CuAl3P2Se2 (P-4m2) by DFT-HSE06 → calculated least direct gap 1.92 eV, calculated band gap with spin-orbit coupling 1.89 eV, density 3.57 g/cm³, energy above competing phases 8 meV/atom